Calculated properties

According to r2SCAN, YSc3C2Se2 [P3m1] has a shear modulus of 81.5 GPa, a Young's modulus of 199 GPa, a Poisson ratio of 0.22, a density of 4.86 g/cm³, a hydrostatic bulk modulus of 117 GPa and a universal anisotropy index of 0.05. According to r2SCAN, a (11-20) slab of Fe2Co2Ge [R-3m] has a work function of 4.77 eV. According to r2SCAN, Sc4TiRh5 [P4/mmm] has a states at the Fermi level per eV per atom of its element (Sc 3d) of 0.31, a states at the Fermi level per eV per atom of its element (Ti 3d) of 1.42 and a states at the Fermi level per eV per atom of its element (Rh 4d) of 0.40. According to PBEsol, a neutral Pd vacancy (6-fold site) in LaPd4B [P6/mmm] (36-atom cell) has a density of states within about 0.4 eV of the Fermi level of 0.385 states/eV per atom. At the r2SCAN level, SrCa5Zn6 [Cmmm] shows a shear modulus of 23.3 GPa, a Young's modulus of 57.1 GPa, a Poisson ratio of 0.23, a density of 3.73 g/cm³, a hydrostatic bulk modulus of 34.9 GPa and a universal anisotropy index of 0.55. According to r2SCAN, BeGeAs2 [Pca21] has a bulk modulus of 77 GPa. According to r2SCAN+rVV10, P63/mmc La(0001) on I4/mmm Ca4Bi2O(001) has a shortest distance across of 3.60 Å and an interface dipole of 0.83 eV. According to r2SCAN, ZrNb6Sn6 [P6/mmm] has a quadrupole coupling size (Nb) of 95.5 MHz and a highest NQR line (Nb) of 15.0 MHz. According to HSE06, NiB4 [R-3m] (+0.8% biaxial strain in the (0001) plane) has a calculated band gap of 0.00 eV. At the r2SCAN+rVV10 level, Cs4SnGe3Cl12 [Im-3m] shows a nearest neighbours (Ge–Cl) of 2.58 Å, a nearest neighbours (Sn–Cl) of 2.73 Å and a nearest neighbours (Cs–Cl) of 3.75 Å. At the r2SCAN level, La3Pt4Al2 [C2/m] shows an elastic constant (C11) of 98.3 GPa, an elastic constant (C12) of 96.4 GPa, an elastic constant (C13) of 80.0 GPa, an elastic constant (C22) of 141 GPa, an elastic constant (C23) of 89.1 GPa and an elastic constant (C33) of 116 GPa. According to r2SCAN, BaGa2Ge2O8 [P21/c] has a mean electron mass of 0.43 m_e. At the HSE06 level, Cs3PdF6 [P4/mnc] shows a sizes of the largest moments within atomic spheres (Pd) of 0.61 μB and a sizes of the largest moments within atomic spheres (F) of 0.12 μB. At the r2SCAN level, Ca3Ni2Ga3 [Cmcm] shows an energy of formation of -0.45 eV/atom. At the PBEsol level, ordered ScSbSe1.5Te1.5 [Imm2] shows an energy of formation of -0.60 eV/atom. At the r2SCAN level, the (001) surface of Sr2LuNbO6 [P21/c] shows a surface energy of 1.21 J/m2.